First-principles data

Sc3SnC (Pm-3m)
functional: GGA-PBEsol
volume of the conventional unit cell (Z = 1): 90.18 Å³